DFT results

C2H4CuN8O2 (P-1) by r2SCAN+rVV10 => ΔE_hull 280 meV atom⁻¹, cohesive energy 4.43 eV per atom, density 2.45 g cm⁻³
Ca4Ag3 (R-3m, No. 166) by DFT-r2SCAN => maximum ρλ over the transport axes 18.8 ×10⁻¹⁶ Ω m²
amorphous Si58H42 at 1.839 g/cm³ by r2SCAN+rVV10 (remark: a learned potential made the glass) => harmonic heat capacity at 500 K 1.13 kJ/(kg K), harmonic heat capacity at 600 K 1.19 kJ/(kg K)
K2SrPa2O7 (I4/mmm, No. 139) by DFT-r2SCAN => electron mass m* in the basal (ab) plane 9.7 m_0